According to r2SCAN+rVV10, Sn4O3S (space group R3) has a volume of the unit cell (hexagonal axes) of 490.3 Å³, a number of formula units Z of 3 and a volume per atom of 20.43 Å³.
According to r2SCAN+rVV10, monoclinic LiMnGeF7 (space group No. 5) has a conventional cell volume (40 atoms) of 449.6 Å³.
At the HISS+SOC level, cubic VW (space group No. 227) shows a unit cell volume of 230.3 Å³, a number of atoms in the cell of 16 and a volume per atom of 14.39 Å³.
According to PBEsol, orthorhombic Cs4Cu2AuAg (space group No. 25) has a unit cell volume (Z = 1) of 306.1 Å³.
According to r2SCAN-L, L12 PdCu3 (space group Pm-3m) has a cell volume V of 50.60 Å³, a number of formula units Z of 1 and a volume per atom of 12.65 Å³.
At the SevenNet-l3i5 (machine-learned potential) level, orthorhombic MnRu3Co2 (space group No. 38) shows a volume of the conventional unit cell of 152.5 Å³, a number of atoms in the cell of 12 and a volume per atom of 12.70 Å³.
According to revPBE, cubic Sr2HfSnO6 (space group No. 225) has a unit cell volume (40 atoms) of 576.4 Å³.
According to PET-OMat-S (machine-learned potential), monoclinic AsO2 (arsenic dioxide) (space group No. 15) has a unit-cell volume (Z = 8) of 263.2 Å³.